Simulation summary

Calculations on La5Ag2Bi (I4/mcm) with r²SCAN yield a mean net atomic charge of La from Bader analysis of 0.99 e, a mean net atomic charge of Ag from Bader analysis of -1.58 e and a mean net atomic charge of Bi from Bader analysis of -1.79 e.
With r2SCAN+rVV10, we obtain for Ta$_3$Te$_4$Se$_2$ (C2/m) a mean net atomic charge of Ta from Bader analysis of 1.34 e, a mean net atomic charge of Te from Bader analysis of -0.58 e and a mean net atomic charge of Se from Bader analysis of -0.86 e.
With r2SCAN+rVV10, we obtain for BaAg$_2$SnSe$_4$ (Ama2) a mean net atomic charge of Ag from Bader analysis of 0.28 e, a mean net atomic charge of Ba from Bader analysis of 1.50 e, a mean net atomic charge of Sn from Bader analysis of 1.27 e and a mean net atomic charge of Se from Bader analysis of -0.83 e.
With r²SCAN, we obtain for Ba$_7$Al$_{13}$ (P$\bar{3}$m1) a mean net atomic charge of Ba from Bader analysis of 1.03 e and a mean net atomic charge of Al from Bader analysis of -0.56 e.
With r²SCAN, we obtain for FeNi6Pt12 (R-3) a mean net atomic charge of Fe from Bader analysis of 1.00 e, a mean net atomic charge of Ni from Bader analysis of 0.46 e and a mean net atomic charge of Pt from Bader analysis of -0.31 e.
With r²SCAN, we obtain for La4Ni3Rh (Pmm2) a mean net atomic charge of La from Bader analysis of 1.18 e, a mean net atomic charge of Ni from Bader analysis of -1.10 e and a mean net atomic charge of Rh from Bader analysis of -1.42 e.
With r²SCAN, we obtain for DyCuSi (P63/mmc) a mean net atomic charge of Dy from Bader analysis of 1.63 e, a mean net atomic charge of Cu from Bader analysis of -0.60 e and a mean net atomic charge of Si from Bader analysis of -1.03 e.
With r2SCAN+U, we obtain for K$_2$Na$_2$NbW$_3$O$_{12}$ (Pmm2) a mean net atomic charge of K from Bader analysis of 0.84 e, a mean net atomic charge of Na from Bader analysis of 0.91 e, a mean net atomic charge of Nb from Bader analysis of 2.82 e, a mean net atomic charge of W from Bader analysis of 2.90 e and a mean net atomic charge of O from Bader analysis of -1.25 e.
Calculations on AgInW$_2$O$_8$ (C2/c) with r²SCAN yield a mean net atomic charge of Ag from Bader analysis of 0.80 e, a mean net atomic charge of In from Bader analysis of 2.08 e, a mean net atomic charge of W from Bader analysis of 3.10 e and a mean net atomic charge of O from Bader analysis of -1.13 e.
With r²SCAN, we obtain for Hf$_2$NbZn (P4/mmm) a mean net atomic charge of Hf from Bader analysis of 0.75 e, a mean net atomic charge of Nb from Bader analysis of -0.41 e and a mean net atomic charge of Zn from Bader analysis of -1.10 e.
Calculations on Na3Nd2ErS6 (C2/m) with r²SCAN yield a mean net atomic charge of Na from Bader analysis of 0.87 e, a mean net atomic charge of Nd from Bader analysis of 1.96 e, a mean net atomic charge of Er from Bader analysis of 1.98 e and a mean net atomic charge of S from Bader analysis of -1.42 e.
Calculations on Ta$_4$Mo$_3$ (I4/mmm) with r²SCAN yield a mean net atomic charge of Ta from Bader analysis of 0.44 e and a mean net atomic charge of Mo from Bader analysis of -0.58 e.
Calculations on Co$_2$NiPt$_3$ (Cmmm) with r²SCAN yield a mean net atomic charge of Co from Bader analysis of 0.60 e, a mean net atomic charge of Ni from Bader analysis of 0.38 e and a mean net atomic charge of Pt from Bader analysis of -0.53 e.
With r²SCAN, we obtain for PdAg2Zn3 (Cmmm) a mean net atomic charge of Pd from Bader analysis of -0.58 e, a mean net atomic charge of Ag from Bader analysis of -0.27 e and a mean net atomic charge of Zn from Bader analysis of 0.37 e.
With r²SCAN, we obtain for Sr$_2$Zn$_3$In$_5$ (P$\bar{4}$m2) a mean net atomic charge of Sr from Bader analysis of 1.38 e, a mean net atomic charge of Zn from Bader analysis of -0.37 e and a mean net atomic charge of In from Bader analysis of -0.33 e.
Calculations on LiPd2O4 (Imma) with r²SCAN yield a mean net atomic charge of Li from Bader analysis of 0.91 e, a mean net atomic charge of Pd from Bader analysis of 1.38 e and a mean net atomic charge of O from Bader analysis of -0.92 e.
With r2SCAN+rVV10, we obtain for CdAt3 (C2) a mean net atomic charge of Cd from Bader analysis of 0.69 e and a mean net atomic charge of At from Bader analysis of -0.23 e.
Calculations on MnTa$_2$S$_6$ (P$\bar{1}$) with r2SCAN+rVV10 yield a mean net atomic charge of Mn from Bader analysis of 1.28 e, a mean net atomic charge of Ta from Bader analysis of 2.17 e and a mean net atomic charge of S from Bader analysis of -0.94 e.
With r²SCAN, we obtain for CeCr2IO8 (Cmmm) a mean net atomic charge of Ce from Bader analysis of 2.40 e, a mean net atomic charge of Cr from Bader analysis of 1.90 e, a mean net atomic charge of I from Bader analysis of 3.04 e and a mean net atomic charge of O from Bader analysis of -1.16 e.
Calculations on MnAsO$_4$ (Cmmm) with r2SCAN+U yield a mean net atomic charge of Mn from Bader analysis of 1.89 e, a mean net atomic charge of As from Bader analysis of 2.88 e and a mean net atomic charge of O from Bader analysis of -1.19 e.
Calculations on La$_6$Co$_2$In (Immm) with r²SCAN yield a mean net atomic charge of La from Bader analysis of 0.75 e, a mean net atomic charge of Co from Bader analysis of -1.48 e and a mean net atomic charge of In from Bader analysis of -1.54 e.
With r²SCAN, we obtain for Ag$_2$AuGe (F$\bar{4}$3m) a mean net atomic charge of Ag from Bader analysis of 0.12 e, a mean net atomic charge of Au from Bader analysis of -0.46 e and a mean net atomic charge of Ge from Bader analysis of 0.23 e.
Calculations on CaEu2I6 (P-31m) with r2SCAN+rVV10 yield a mean net atomic charge of Ca from Bader analysis of 1.54 e, a mean net atomic charge of Eu from Bader analysis of 1.47 e and a mean net atomic charge of I from Bader analysis of -0.75 e.
Calculations on Sc$_4$RhPdCu$_2$ (R$\bar{3}$m) with r²SCAN yield a mean net atomic charge of Sc from Bader analysis of 1.54 e, a mean net atomic charge of Rh from Bader analysis of -2.05 e, a mean net atomic charge of Pd from Bader analysis of -1.82 e and a mean net atomic charge of Cu from Bader analysis of -1.15 e.
With r2SCAN+rVV10, we obtain for C$_{12}$H$_{12}$HgI$_2$N$_2$ (P$\bar{1}$) a mean net atomic charge of N from Bader analysis of -1.32 e, a mean net atomic charge of H from Bader analysis of 0.06 e, a mean net atomic charge of Hg from Bader analysis of 0.65 e, a mean net atomic charge of C from Bader analysis of 0.17 e and a mean net atomic charge of I from Bader analysis of -0.40 e.
Calculations on C$_{12}$H$_{13}$NO$_3$S (P2$_1$) with r2SCAN+rVV10 yield a mean net atomic charge of C from Bader analysis of 0.30 e, a mean net atomic charge of H from Bader analysis of 0.09 e, a mean net atomic charge of O from Bader analysis of -1.20 e, a mean net atomic charge of N from Bader analysis of -1.32 e and a mean net atomic charge of S from Bader analysis of 0.13 e.
With r2SCAN+rVV10, we obtain for Cu$_2$WTe$_4$ (P$\bar{4}$2m) a mean net atomic charge of Cu from Bader analysis of 0.15 e, a mean net atomic charge of W from Bader analysis of 0.88 e and a mean net atomic charge of Te from Bader analysis of -0.29 e.
Calculations on HfCo$_4$Au (F$\bar{4}$3m) with r²SCAN yield a mean net atomic charge of Hf from Bader analysis of 1.68 e, a mean net atomic charge of Co from Bader analysis of -0.20 e and a mean net atomic charge of Au from Bader analysis of -0.89 e.
With r²SCAN, we obtain for SrPdAgSn2 (I-4m2) a mean net atomic charge of Sr from Bader analysis of 1.43 e, a mean net atomic charge of Pd from Bader analysis of -0.76 e, a mean net atomic charge of Ag from Bader analysis of -0.45 e and a mean net atomic charge of Sn from Bader analysis of -0.11 e.
Calculations on Sr$_3$Sc$_2$O$_5$Cl$_2$ (I4/mmm) with r²SCAN yield a mean net atomic charge of Sr from Bader analysis of 1.61 e, a mean net atomic charge of Sc from Bader analysis of 2.03 e, a mean net atomic charge of O from Bader analysis of -1.45 e and a mean net atomic charge of Cl from Bader analysis of -0.83 e.
With r2SCAN+rVV10, we obtain for Rb3PrNd2Te6 (C2/m) a mean net atomic charge of Rb from Bader analysis of 0.78 e, a mean net atomic charge of Pr from Bader analysis of 1.79 e, a mean net atomic charge of Nd from Bader analysis of 1.79 e and a mean net atomic charge of Te from Bader analysis of -1.29 e.
Calculations on Na$_2$Mn$_3$Br$_6$Cl$_2$ (R$\bar{3}$m) with r2SCAN+U+rVV10 yield a mean net atomic charge of Na from Bader analysis of 0.88 e, a mean net atomic charge of Mn from Bader analysis of 1.40 e, a mean net atomic charge of Br from Bader analysis of -0.74 e and a mean net atomic charge of Cl from Bader analysis of -0.75 e.